Simulation summary

Q: What does DFT-r2SCAN give for SrHfCu4Al2 (P-6m2)?
A: The Hf 5d orbital occupancy per atom is 3.4, the centroid of the occupied Hf 5d PDOS (E_F = 0) is -2.67 eV, the Cu 3d orbital occupancy per atom is 9.7, the centroid of the occupied Cu 3d PDOS (E_F = 0) is -3.46 eV, the Al 3p orbital occupancy per atom is 2.8 and the centroid of the occupied Al 3p PDOS (E_F = 0) is -2.89 eV.

Task: estimate the DFT-r2SCAN result for KNaPrTaO5 (P4/nmm).
Answer: O 2p orbital occupancy per atom 5.0 and mean energy of the filled oxygen 2p states measured from the valence band edge -1.95 eV

Task: estimate the r2SCAN+U+rVV10 result for Fe2ScCl8 (Cm).
Answer: formation energy -1.49 eV/atom

Task: estimate the DFT-r2SCAN result for Eu4CmO(BO3)3 (Cm).
Answer: M_tot 21 μB per formula unit and magnetisation μ_0M 0.96 T

Q: What does r2SCAN+rVV10 give for Tl2GeTeO6 (R3)?
A: The ΔE_hull is 0.0 meV/atom, the E_coh is 4.17 eV/atom, the density is 7.15 g/cc and the formation energy with SOC is -1.291 eV/atom.

Task: estimate the DFT-r2SCAN result for a neutral O vacancy in Bi2Al4O9 (Pbam) (site 4g at 0.14 0.07 0, O-rich).
Answer: E_f 5.02 eV

Q: What does HISS give for BeZn4STe4 (I-4)?
A: The theoretical bandgap energy is 3.13 eV.

Task: estimate the DFT-HSE06 result for CsKPbCl4 (I4mm).
Answer: theoretical direct gap E_g^dir 3.46 eV, theoretical band-gap energy (incl. SOC) 2.55 eV and theoretical minimum direct band gap with spin-orbit coupling 2.55 eV

Q: What does DFT-HSE06 give for Co4B2S6O25 (P-1)?
A: The theoretical direct gap E_g^dir is 4.92 eV.

Task: estimate the DFT-r2SCAN result for Ti2NbMo (F-43m).
Answer: net spin moment 0.56 Bohr magnetons per atom

Q: What does DFT-r2SCAN give for BaTeF6 (Fdd2)?
A: The highest longitudinal piezoelectric constant e is 0.75 C/m2, the maximum longitudinal piezoelectric strain coefficient is 18.4 pC/N, the max. shear d coefficient is 15.9 pC/N, the absolute hydrostatic piezoelectric constant d_h is 15.2 pC/N, the largest longitudinal open-circuit electric field per unit uniaxial stress is 228 mV m/N and the max. coupling kt² is 15.7 %.

Task: estimate the DFT-r2SCAN result for α-Ta5Si3 (remark: without LO-TO splitting).
Answer: highest phonon wavenumber at q = 0 (without LO–TO splitting) 490 cm-1

Task: estimate the DFT-r2SCAN result for SnCd3SSe3 (R3m).
Answer: min. optical phonon freq. at Γ (imag. as negative) 47.59 cm-1

Task: estimate the DFT-r2SCAN result for YMg4Ir (Pmma).
Answer: imaginary dielectric function ε_2 (interband only) at 3 eV 12 and imaginary dielectric function ε_2 (interband only) at 5 eV 4.9

Q: What does DFT-HSE06 give for Pt2NiIn (P4/mmm)?
A: The min. optical phonon freq. at Γ (imag. as negative) is 101.8 cm-1.

Q: What does r2SCAN+rVV10 give for HfBi2 (Pnnm)?
A: The density is 12.48 g/cc, the decomposition energy (negative if stable) is 13 meV/atom, the E_coh is 4.12 eV/atom and the total density of states (TDOS) at E_F is 0.22 per eV per atom.

Task: estimate the DFT-HSE06 result for Ga on Si's site next to Sn on Si's site in α-quartz SiO2 (P3221) (remark: some electrons of Ga_Si–Sn_Si(-2) may be the host's own).
Answer: binding energy E_b (Ga_Si⁻¹ + Sn_Si⁻¹ → (Ga_Si–Sn_Si)⁻², energy cost of separating the pair) -1.02 eV

Task: estimate the DFT-r2SCAN result for TlPd2Se3 (P-3m1).
Answer: shortest Pd–Se distance 2.48 Å and shortest Tl–Pd distance 3.01 Å

Task: estimate the r2SCAN+rVV10 result for BiSc4Te3 (I4/mmm).
Answer: density 6.27 g/cc, decomposition energy (negative if stable) 56 meV/atom, E_coh 4.55 eV/atom and total density of states (TDOS) at E_F 0.62 per eV per atom

Q: What does SevenNet-0 (machine-learned potential) give for Zn2OS (Pmmn)?
A: The formation energy is -0.91 eV/atom.

Q: What does DFT-r2SCAN give for Mg5Ag4Ge (P4/mmm)?
A: The compression modulus is 68 GPa.

Q: What does r2SCAN+rVV10 give for CsCrP2O2Se4S (C2)?
A: The average Bader volume of Cs is 38.0 Å³, the average Bader volume of Cr is 14.3 Å³, the average Bader volume of P is 12.4 Å³, the average Bader volume of O is 16.1 Å³, the average Bader volume of Se is 31.9 Å³ and the average Bader volume of S is 27.2 Å³.

Q: What does r2SCAN+U give for Cr(SeO3)F (P-1)?
A: The average Cr Bader charge is 2.00 e, the average Se Bader charge is 2.12 e, the average O Bader charge is -1.13 e and the average F Bader charge is -0.74 e.

Task: estimate the DFT-r2SCAN result for Pt2AuZn5 (I4/mmm).
Answer: cell volume per atom 14.6 A^3/atom

Task: estimate the MACE-MPA-0 (machine-learned potential) result for Ru3IrCo3 (R3m) (remark: without LO-TO splitting).
Answer: highest phonon wavenumber at q = 0 (without LO–TO splitting) 224 cm-1

Task: estimate the DFT-r2SCAN result for NaCuO2 (C2/m).
Answer: rigidity modulus 37 GPa and Young's modulus E 96 GPa

Q: What does r2SCAN+rVV10 give for ordered Mg0.5Hg0.5Te (P-4m2) (remark: without LO-TO splitting)?
A: The highest phonon wavenumber at q = 0 (without LO–TO splitting) is 255 cm-1.

Q: What does diffusion Monte Carlo on cohesion (with LDA's fixed nodes) give for Y11Sb5O28 (Pm)?
A: The diffusion Monte Carlo cohesive energy is 6.28 eV/atom.

Task: estimate the WC result for Nb2PtPd (I4/mmm) (in the Nb2PtNi lattice).
Answer: density of states N(E) averaged over approximately E_F ± 0.2 eV 0.641 states/eV per atom and mean magnitude of the group velocity on the Fermi surface 5.778 10⁵ m/s

Task: estimate the DFT-HSE06 result for a Ga atom occupying an In lattice site adjacent to an interstitial F atom (Ga_In–F_i) in bixbyite In2O3 (Ia-3) (remark: Ga_In–F_i(+1) can rearrange into a lower defect; Ga_In–F_i(+1) is lower with its parts further apart; Ga_In–F_i can rearrange into a lower defect).
Answer: M_tot (q = +1) 2 Bohr magnetons

Q: What does r2SCAN with HSE06's shift give for a-Ti20.3Ta9.8Si1.6O68.3 (remark: a learned potential made the glass)?
A: The theoretical Tauc gap energy E_T is 4.19 eV and the RI at 633 nm is 2.240.

Task: estimate the r2SCAN+rVV10 result for K3Sr2NpS6 (C2/m).
Answer: VB1–VB2 splitting in the spin channel of the VBM 0.20 eV